Calculated properties

Calculations on CB electrons in cesium aluminum bromide CsAlBr₄ (Pnma) with HSE06 + SOC yield a 900 K Seebeck coefficient when doped to 1e+18 carriers per cubic centimeter of -513 μV K⁻¹, a 900 K Seebeck coefficient when doped to 1e+19 carriers per cubic centimeter of -317 μV K⁻¹ and a 900 K Seebeck coefficient when doped to 1e+20 carriers per cubic centimeter of -142 μV K⁻¹.